Compound	Symmetry	Functional	CIELAB lightness L*	CIELAB a*	b*	C*
Y4Pd15Bi	P4/mmm	r²SCAN	76	0.00	-6	6
Sr2MgPd3Sb4	P-4m2	r²SCAN	60	6	-7	9
Ba2Au4ZnIn3	P-4m2	r²SCAN	85	1	1	1
YCu8Ga4	I4/mmm	r²SCAN	82	0.00	8	8
BaRh2GaSn	I4mm	r²SCAN	76	-1	2	2
SrPd2In	Pmma	r²SCAN	80	1	4	4
Mn5GaS8	F-43m	r²SCAN	57	-9	-5	10
NaHg6In	Cmmm	r²SCAN	83	0.00	-7	7
Ti2Ni2In	P42/mnm	r²SCAN	81	2	3	3
ScAg6Si2	P4/mmm	r²SCAN	78	2	-2	3
YRhB4	Pbam	r²SCAN	71	1	-1	2
Fe6Ge2B	P-62m	r²SCAN	81	-2	5	5
LaPd4Au	Cmmm	r²SCAN	82	-1	4	4
Sc8Ag	I4/mmm	r²SCAN	75	-1	5	5
Sr2PtGa3Al4	P-4m2	r²SCAN	80	-1	-1	2
MoPd9Ag2	P4/mmm	r²SCAN	85	0.00	1	1
MnFe	Imma	r²SCAN	80	3	2	4
Hf3PtCu2	P-3m1	r²SCAN	77	-2	12	12
RhPd5In6	Cmmm	r²SCAN	68	5	-4	6
ScZr4Ni5Sn5	R3m	r²SCAN	73	4	-3	5
Au14ZnSn	P4/mmm	r²SCAN	85	6	14	16
SnNb3S6	P6322	r²SCAN	68	1	0.00	2
ScHfAs2	R-3m	r²SCAN	66	0.00	-5	5
Pt3In8Ga	Pm-3m	r²SCAN	84	-4	-1	4
Na3Pd3In2	P-62m	r²SCAN	76	0.00	-2	2
BaCaPdSi3	Fmmm	r²SCAN	66	3	-1	3
Ta4Nb3	R-3m	r²SCAN	72	3	-5	6
La2RhTe	P2_1/m	r2SCAN+rVV10	68	1	-3	4
NiRhCuSn	F-43m	r²SCAN	76	-3	4	5
Zr2Al	Cmcm	r²SCAN	80	-1	2	2
Zr5Ir6Zn	Immm	r²SCAN	78	1	5	6
RuAg2Zn5	I4/mmm	r²SCAN	74	4	-5	7